Computed values

We ran HSE06 hybrid DFT on O$_{12}$Rb$_{2}$W$_{3}$Zr (C2) and found that its computed band gap is 4.41 eV.

We ran HSE06 hybrid DFT on Nb$_{5}$W (Cmmm) and found that its computed band gap is 0.00 eV.

We ran HSE06 hybrid DFT on Cs$_{4}$NbS$_{3}$Sb (R3m) and found that its computed band gap is 1.93 eV.

When HfMoO$_{4}$ (C2/m) is calculated with HSE06 hybrid DFT, the computed band gap is 1.35 eV.

We ran HSE06 hybrid DFT on Ba$_{3}$MoO$_{9}$Sn$_{2}$ (C2/m) and found that its computed band gap is 1.72 eV.

When ordered SiSe$_{1.5}$S$_{0.5}$ (Fmm2) is calculated with HISS (remark: doubtful: it relaxed to a cell whose proportions differ from the given one's by over 8%), the computed band gap is 0.00 eV.

We ran HSE06 hybrid DFT on scheelite-type F$_{4}$LiYb and found that its computed band gap is 6.70 eV.

When N$_{3}$NbSr$_{2}$ (C2/c) is calculated with GW (G₀W₀@r²SCAN), the computed band gap is 3.59 eV.

We ran HISS on C10H10Cl4N2Pt (C2/m) (at 2 GPa) and found that its computed band gap is 2.61 eV.

When Ag4HgSi2S7 (Cc) is calculated with HSE06 hybrid DFT, the computed band gap is 2.03 eV.

We ran HSE12s on AgGeSeS2 (C2/m) (-1.5% biaxial strain in the (001) plane) and found that its computed band gap is 0.00 eV.

When unstrained Se2Si (phase not stated) is measured, the band gap is 2.4 eV. When Se$_{2}$Si (Ibam) (under uniaxial strain of -0.75% in the [100] direction) is calculated with HSE06+D3, the computed band gap is 2.93 eV.